First-principles data

| Compound | Symmetry | Functional | Result |
|---|---|---|---|
| CsSnF₅ | C2/m | DFT (r2SCAN) | conventional cell volume (14 atoms) 254.7 Å³ |
| AgMgGe₂₂O₄₆ | P1̄ | r2SCANh | unit cell volume (70 atoms) 676.9 Å³; volume per atom 9.670 Å³ |
| Cs3RhCl6 | R-3 | GAM | volume of the conventional unit cell (hexagonal axes, Z = 3) 1056 Å³ |
| NaCaVO₄ | Cmcm | DFT (r2SCAN) | unit cell volume 387.5 Å³; number of atoms in the cell 28; volume per atom 13.84 Å³ |
| AuTaN2 | R-3m | DFT (r2SCAN) | conventional cell volume (hexagonal axes, 12 atoms) 160.8 Å³ |
| C₁₀H₁₀Br₆IN₂P | C2/m | PET-MAD-S 1.6+D3(BJ) (machine-learned potential) | conventional cell volume (Z = 2) 959.6 Å³ |
| Pb₂HfSnO₆ | P4/mmm | DFT-PBEsol | unit cell volume (Z = 1) 137.0 Å³ |
| TaV3Ir2Co4 | Pmc21 | DFT-PBEsol | conventional cell volume 246.7 Å³; number of formula units Z 2 |